Compound  Space group  Case  Theory  Remark  Result  lab value
ZrMnRhIr  F-43m  -  r²SCAN  -  magnitude of the Mn spin magnetic moment with spin-orbit coupling 4.10 μ_B; magnitude of the Rh spin magnetic moment with spin-orbit coupling 0.54 μ_B; magnitude of the Ir spin magnetic moment with spin-orbit coupling 0.38 μ_B; total spin mag. moment incl. SO coupling 5.01 μB per formula unit  -
Sr$_3$Al$_2$MoO$_9$  P$\bar{3}$m1  -  r²SCAN  -  highest infrared-active longitudinal optical mode frequency 828 1/cm  -
G-phase MnAl$_{12}$  -  +1.5% [111] uniaxial strain, lateral dimensions fixed  r²SCAN  -  electronic DOS in a window of about ±0.4 eV centered on the Fermi energy 0.276 states/eV per atom; strain energy 2.226 meV atom⁻¹; uniaxial stress (+ tensile, − compressive) 2.957 GPa  -
π-DyBO$_3$  -  -  r²SCAN  -  D$_{calc}$ 6.77 g/cm^3; energy above the lowest-energy combination of other phases -73 meV atom⁻¹  DyBO3 (L-DyBO3 (vaterite-type, L-YBO3 structure)): density = 6.68 g/cm³
Mg$_2$Ir$_2$In  P4/mbm  -  r²SCAN  -  Fermi-level DOS projected onto Ir 5d orbitals (per eV per Ir atom) 0.21; Fermi-level DOS projected onto In 5s orbitals (per eV per In atom) 0.010; Fermi-level DOS projected onto In 5p orbitals (per eV per In atom) 0.20  -
BaSe$_3$(001) (P$\bar{4}$2$_1$m)/In$_2$O$_3$(100) (Ia$\bar{3}$) interface  -  -  r2SCAN+rVV10  -  work of separation 1.08 J/m2; minimum distance across the interface d$_{min}$ 2.35 Å; dipole-induced potential shift at the interface -0.39 eV  -
Cd$_2$SnAs$_4$  Pnma  evaluated at temperature T = 600 K  r2SCAN+rVV10  -  phonon thermal conductivity (κ$_{ph}$) 1.3 W/m·K; monoisotopic lattice thermal conductivity 1.3 W/m·K; lattice thermal conductivity κ$_L$ for 100 nm grains 0.85 W/m·K; lattice thermal diffusivity (D$_{lat}$) 0.79 mm²/s; heat capacity at constant volume (C$_v$) 1.59 MJ/(m³ K); anharmonic linewidth/frequency (heat-capacity-weighted, %) 4.3  -
Sr2CoZnO2Te2  P3m1  -  HSE06  -  average volume per atom 23.5 Å3/atom  -
Rb$_2$GeF$_6$  P$\bar{3}$m1  -  r²SCAN  -  EFG V$_{zz}$ (Rb) 1.32 ×10²¹ V/m²; EFG asymmetry parameter η at the Rb site 0.00; absolute value of eQV_zz/h at the rubidium nucleus 4.27 MHz; max. NQR freq. (Rb) 2.13 MHz; EFG V$_{zz}$ (Ge) 0.91 ×10²¹ V/m²; EFG asymmetry parameter η at the Ge site 0.00  -
V2WN3  P3  +2% biaxial strain in the (0001) plane  r²SCAN  -  strain perpendicular to the (0001) plane -0.972 %  -
Ca$_4$Zr$_4$Ge$_7$O$_{24}$(CO$_4$)  P1  -  HSE06  -  formation energy from the elements -2.50 eV/atom  -
Zn2TeSe  P-4m2  Ni on Zn's site  HSE06  -  (0/−) level relative to the valence band maximum 1.40 eV; (0/−) level's depth below the conduction band minimum 0.59 eV  -
Ba$_2$MgH$_6$  P$\bar{3}$m1  electrons  HSE06+SOC  -  maximum PF/τ at 300 K 21 ×10¹⁰ W/(m K² s); maximum PF/τ at 600 K 62 ×10¹⁰ W/(m K² s); maximum PF/τ at 900 K 100 ×10¹⁰ W/(m K² s)  -
Tl$_2$IrBr$_2$F$_4$  C2/m  -  r2SCAN+rVV10  -  magnetisation μ$_{0M}$ 0.063 T  -
Sr$_2$CaP$_2$  Cmc2$_1$  electrons  HSE06+SOC  -  thermoelectric power at 300 K and a carrier density of 1e+18 cm⁻³ -401 uV/K; thermoelectric power at 300 K and a carrier density of 1e+19 cm⁻³ -212 uV/K; thermoelectric power at 300 K and a carrier density of 1e+20 cm⁻³ -70 uV/K; thermoelectric power at 300 K and a carrier density of 1e+21 cm⁻³ -46 uV/K  -
M'-LuTaO4  P2/c  N on O's site, site 4g at 0.27 0.43 -0.0  r2SCAN with HSE06 band edges  further charges may be stable  (3+/2+) level relative to the valence band maximum 1.56 eV; (3+/2+) level's depth below the conduction band minimum 4.19 eV; (2+/0) level relative to the valence band maximum 1.82 eV; (2+/0) level's depth below the conduction band minimum 3.93 eV; (0/−) level relative to the valence band maximum 1.90 eV; (0/−) level's depth below the conduction band minimum 3.85 eV  -